Computed values

When AlMoNb3W in Cm, monoclinic is calculated with PET-OMat-S (machine-learned potential), the polycrystalline shear wave velocity is 2.450 km s⁻¹ and the Debye temperature derived from elastic moduli is 318.4 K. We ran PBEsol on CdLi2S2SiTe2 in C2, monoclinic and found that its polycrystalline shear wave velocity is 1.890 km s⁻¹ and its Debye temperature derived from elastic moduli is 217.4 K. We ran PBEsol on GeMn4Te5 in R-3m, rhombohedral (remark: not the ground state) and found that its polycrystalline shear wave velocity is 2.153 km s⁻¹ and its Debye temperature derived from elastic moduli is 249.5 K. When InMgScSi in Pmmm, orthorhombic is calculated with HSE06, the polycrystalline shear wave velocity is 2.757 km s⁻¹ and the Debye temperature derived from elastic moduli is 339.9 K. We ran SevenNet-l3i5 (machine-learned potential) on C6HfTa4V3 in P1, triclinic and found that its polycrystalline shear wave velocity is 2.948 km s⁻¹ and its Debye temperature derived from elastic moduli is 430.0 K. When Bi7P6SbSe2 in Cm, monoclinic is calculated with PET-OMat-S (machine-learned potential), the polycrystalline shear wave velocity is 1.524 km s⁻¹ and the Debye temperature derived from elastic moduli is 169.0 K. We ran PBEsol on zirconium germanate in Cmmm, orthorhombic and found that its polycrystalline shear wave velocity is 4.348 km s⁻¹ and its Debye temperature derived from elastic moduli is 646.5 K. We ran SevenNet-0 (machine-learned potential) on Ni6Pt2Zr in Immm, orthorhombic and found that its polycrystalline shear wave velocity is 2.066 km s⁻¹ and its Debye temperature derived from elastic moduli is 295.6 K. When Cu4S3Se5Si2Zn2 in P1, triclinic is calculated with PET-OMAD-S (machine-learned potential), the polycrystalline shear wave velocity is 2.521 km s⁻¹ and the Debye temperature derived from elastic moduli is 312.3 K. We ran LDA on Ge2N8Si3Sn in R-3m, rhombohedral and found that its polycrystalline shear wave velocity is 5.867 km s⁻¹ and its Debye temperature derived from elastic moduli is 914.2 K. When Sr3FeNb2O9 in P-3m1 is calculated with r2SCAN, the polycrystalline shear wave velocity is 3.687 km s⁻¹ and the Debye temperature derived from elastic moduli is 523.7 K. We ran MACE-MPA-0 (machine-learned potential) on Ni5Ti3 in Amm2, orthorhombic and found that its polycrystalline shear wave velocity is 2.665 km s⁻¹ and its Debye temperature derived from elastic moduli is 383.3 K. We ran PBEsol on Ag3AlGa2Se6 in C2, monoclinic and found that its polycrystalline shear wave velocity is 1.812 km s⁻¹ and its Debye temperature derived from elastic moduli is 210.1 K. When Cd4SSe6Te3Zn6 in Pm, monoclinic is calculated with Stillinger-Weber (force field), the polycrystalline shear wave velocity is 2.280 km s⁻¹ and the Debye temperature derived from elastic moduli is 256.3 K. We ran PET-OMat-S (machine-learned potential) on AsBr5CsRb in Imm2, orthorhombic and found that its polycrystalline shear wave velocity is 1.105 km s⁻¹ and its Debye temperature derived from elastic moduli is 106.0 K. When AlGa2PSb2 in Imm2, orthorhombic is calculated with PBEsol, the polycrystalline shear wave velocity is 2.704 km s⁻¹ and the Debye temperature derived from elastic moduli is 303.4 K. When AlCu in Pmmn, orthorhombic is calculated with PBEsol, the polycrystalline shear wave velocity is 2.978 km s⁻¹ and the Debye temperature derived from elastic moduli is 419.9 K. In the lab, NbSe2 (P63/mmc) shows a Debye temperature of 210 K. When niobium diselenide in Pa-3, cubic is calculated with GFN1-xTB (tight binding), the polycrystalline shear wave velocity is 1.805 km s⁻¹ and the Debye temperature derived from elastic moduli is 224.5 K. We ran MACE-MPA-0 (machine-learned potential) on In3PbRu2 in Pmna, orthorhombic and found that its polycrystalline shear wave velocity is 2.092 km s⁻¹ and its Debye temperature derived from elastic moduli is 246.9 K. When Co2Cr2NbV3 in I4mm, tetragonal is calculated with PET-OMat-S (machine-learned potential), the polycrystalline shear wave velocity is 2.763 km s⁻¹ and the Debye temperature derived from elastic moduli is 395.9 K. We ran r2SCAN on CoSc2Ta in Imm2, orthorhombic and found that its polycrystalline shear wave velocity is 2.780 km s⁻¹ and its Debye temperature derived from elastic moduli is 350.0 K. We ran SevenNet-0 (machine-learned potential) on Ca10N4SSe3 in P1, triclinic and found that its polycrystalline shear wave velocity is 2.999 km s⁻¹ and its Debye temperature derived from elastic moduli is 355.3 K. When C5Si2Ti2V in P3m1, trigonal (in the unit cell of NbTi2Si2C5) is calculated with PBEsol, the polycrystalline shear wave velocity is 4.308 km s⁻¹ and the Debye temperature derived from elastic moduli is 625.9 K. When Al2GaN4Sc in Cmmm, orthorhombic is calculated with PBEsol, the polycrystalline shear wave velocity is 5.594 km s⁻¹ and the Debye temperature derived from elastic moduli is 874.9 K.